Computed values

compound	space group	case	functional	remark	result	experimental value
hexagonal NiSb	-	under uniaxial strain of +3% in the [0001] direction, other dimensions fixed	DFT-PBEsol	without LO-TO splitting	highest optical phonon frequency at Γ 230 cm⁻¹	-
Be2(CO3)F2	Cmm2	-	DFT-r2SCAN	-	mass density 1.96 g/cc; atomisation energy per atom 5.78 eV atom⁻¹	-
chalcopyrite ZnGeP2	I-42d	-	DFT-PBEsol	-	ΔH_f -0.2 eV atom⁻¹	formation enthalpy -96.7 kJ/mol
zinc-blende ZnSe	F-43m	P = 3 GPa	PET-OMAD-S (machine-learned potential)	-	incompressibility 76 GPa	ZnSe (zincblende, F-43m) at ambient pressure: bulk modulus 62 GPa (ultrasonic)